{"compound": "Cs2SnBr2I4", "space_group": "Imm2, no. 44", "method": "DFT (PBE)", "unit cell volume [Å³]": 828.6, "number of formula units Z": 2, "volume per atom [Å³]": 46.03}
{"compound": "Hf3TiNb2CoSb2", "space_group": "Amm2, no. 38", "method": "r2SCAN+rVV10", "unit cell volume [Å³]": 340.5, "number of atoms in the cell": 18, "volume per atom [Å³]": 18.92}
{"compound": "YHAt2", "space_group": "P6_3/mmc, no. 194", "method": "rVV10", "unit cell volume [Å³]": 230.2, "number of atoms in the cell": 8}
{"compound": "Ir3AsSe7", "space_group": "R3, no. 146", "method": "r2SCAN+rVV10", "unit cell volume (hexagonal axes, Z = 3) [Å³]": 638.9, "volume per atom [Å³]": 19.36}
{"compound": "HfNiZn11", "space_group": "C2/m", "method": "r2SCAN meta-GGA", "volume of the unit cell [Å³]": 366.3, "number of atoms in the cell": 26}
{"compound": "Y4NiGa12", "space_group": "Im-3m, no. 229", "method": "DFT (PBE)", "cell volume V (34 atoms) [Å³]": 636.8, "volume per atom [Å³]": 18.73}
{"compound": "Mo6CuPt", "space_group": "Pm-3, no. 200", "method": "EAM (force field)", "unit cell volume [Å³]": 125.8, "number of atoms in the cell": 8, "volume per atom [Å³]": 15.73}
{"compound": "Hf2PbC", "space_group": "P63/mmc", "method": "DFT (PBEsol)", "volume of the conventional unit cell [Å³]": 140.7, "number of atoms in the cell": 8}
{"compound": "hexagonal tungsten mononitride", "space_group": "P-6m2, no. 187", "method": "r2SCAN meta-GGA", "unit-cell volume [Å³]": 20.37, "number of formula units Z": 1}
{"compound": "W2RuNi2Si4", "space_group": "P3m1, no. 156", "method": "OFR2", "unit cell volume (9 atoms) [Å³]": 131.8}
{"compound": "CsRbHfCl6", "space_group": "F-43m", "method": "r2SCAN meta-GGA", "unit cell volume [Å³]": 1108, "number of formula units Z": 4}
{"compound": "TiTaNbN3", "space_group": "C2/c", "method": "DFT-LDA", "volume of the unit cell [Å³]": 239.6, "number of formula units Z": 4, "volume per atom [Å³]": 9.982}
{"compound": "Ba2Pb2Ta3NbO12", "space_group": "I4mm", "method": "DFT (PBEsol)", "cell volume V [Å³]": 534.7, "number of atoms in the cell": 40}
{"compound": "KAlGeO4", "space_group": "P31c, no. 159", "method": "DFT (PBEsol)", "conventional cell volume (Z = 2) [Å³]": 215.3}
{"compound": "Fe4O5", "space_group": "Cmcm, no. 63", "method": "PBEsol, at 300 K with vibrations, on the crystal relaxed again in that", "volume of the unit cell [Å³]": 345.6, "number of atoms in the cell": 36}
{"compound": "PN4H8At", "space_group": "P4/nbm, no. 125", "method": "r2SCAN+rVV10", "cell volume V [Å³]": 352.8, "number of atoms in the cell": 28}
{"compound": "Co2ZrSi2", "space_group": "Fmmm, no. 69", "method": "DFT (PBE)", "unit-cell volume [Å³]": 270.8, "number of atoms in the cell": 20}
{"compound": "MgZnSeS", "space_group": "P3m1, no. 156", "method": "r2SCAN meta-GGA", "cell volume [Å³]": 91.20, "number of formula units Z": 1, "volume per atom [Å³]": 22.80}
{"compound": "S", "space_group": "C2/c", "method": "PBEsol+D3(BJ)", "volume of the unit cell (8 atoms) [Å³]": 171.4, "volume per atom [Å³]": 21.43}
{"compound": "PdNiSi", "space_group": "P-62m", "method": "r2SCAN meta-GGA", "volume of the conventional unit cell [Å³]": 111.9, "number of atoms in the cell": 9}
{"compound": "Heusler ScPd2In", "method": "r2SCAN meta-GGA", "volume of the unit cell [Å³]": 278.6, "number of atoms in the cell": 16}
{"compound": "W3Te2S15", "space_group": "P1, no. 1", "method": "r2SCAN+rVV10", "conventional cell volume [Å³]": 497.8, "number of formula units Z": 1}
{"compound": "CdHgZn2S4", "space_group": "P3m1, no. 156", "method": "PBE+D3", "unit cell volume [Å³]": 178.6, "number of formula units Z": 1}
{"compound": "Tb2Au2Sn", "space_group": "P4/mbm, no. 127", "method": "r2SCAN meta-GGA", "unit-cell volume [Å³]": 234.6, "number of atoms in the cell": 10}